Simulation summary

formula, space group, theory, result
NbNO, I41md, PBE, conventional cell volume 160.5 Å³; number of formula units Z 4; volume per atom 13.38 Å³
fluorite-type PtAl2, Fm-3m, PBEsol, conventional cell volume 204.8 Å³; number of atoms in the cell 12; volume per atom 17.06 Å³
VW, Pm3̄m, r²SCAN, conventional cell volume 28.83 Å³; number of formula units Z 1
TiNbCo₄, F4̄3m, r²SCAN, conventional cell volume 290.8 Å³; number of atoms in the cell 24; volume per atom 12.12 Å³
Ge₂MoN₄, P6₃/mmc, r²SCAN, conventional cell volume (Z = 2) 160.4 Å³; volume per atom 11.46 Å³
Pb2ZrSnSe6, Cm, r²SCAN, conventional cell volume (20 atoms) 678.5 Å³
TaNbWSe₂S₄, Cm, PBE+D3(BJ), conventional cell volume (Z = 2) 342.3 Å³
LuNi₂B₂C (lutetium nickel borocarbide), I4/mmm, r²SCAN, conventional cell volume (12 atoms) 125.2 Å³